Simulation summary

| Compound | Symmetry | Theory | Remark | Magnetic moment per formula unit [μB] |
|---|---|---|---|---|
| CuSnO3 | R-3 | TASK | another spin order may be lower | 1.0 |
| AlGa2Mn | Fm-3m | DFT (PBE) | not the ground state | 3.77 |
| GaIn4Mg10Na5Te20 | Pmn2_1 | r2SCAN+rVV10 | - | 0.00 |
| GdCaLi2F8 | I-4 | DFT (r2SCAN) | - | 6.0 |
| Pd6S | P-31c | DFT (r2SCAN) | - | 0.00 |
| CdIrFe3 | Pmma | DFT (r2SCAN) | the magnetic order is undecided | 9.17 |
| SiTe2 | P2_1/c | r2SCAN+rVV10 | - | 0.00 |
| BaPt2 | Fd-3m | DFT (PBE) | - | 0.00 |
| Cs2S2 | Immm | DFT (r2SCAN) | - | 0.00 |
| Al6ZnAu2Ti3 | P4/mmm | r2SCAN+rVV10 | - | 0.00 |
| Gd2Ba3P4S16 | Pbcn | r2SCAN+D4 | in its own antiferromagnetic order | 0.00 |
| pyrochlore Mn2Lu2O7 | - | r2SCAN+U | - | 6.00 |
| Zr3Ta2Ir3 | P63/mcm | DFT (PBE) | - | 0.00 |
| ZnMg3Si3As6Se | R3 | r2SCANh | - | 0.00 |
| GaTiZr2 | P4/mmm | DFT (r2SCAN) | - | 0.00 |
| VBO4 | C222_1 | r2SCAN+U | - | 0.00 |
| NdCdMg2 | Fm-3m | hybrid DFT (HSE06) | doubtful: the run may have ended in a false, metastable or unconverged electronic or spin state; other calculations of this phase find no net moment | 3.96 |
| W2Ti3O12 | Pbcn | DFT (r2SCAN) | - | 0.00 |
| TaSe2S | P2_1/m | DFT (r2SCAN) | - | 0.00 |
| GeSe | Pmn2_1 | r2SCAN+D4 | - | 0.00 |
| Al4NiHo | Cmcm | DFT (r2SCAN) | 4f moments left out | 0.00 |
| MnPt3Ni4 | P4/mmm | HSE12s | not the ground state | 9.63 |
| Ti3O6B | P6_3/m | DFT (PBE) | - | 0.00 |
| In2Ti5B8 | P-3m1 | DFT (r2SCAN) | - | 0.00 |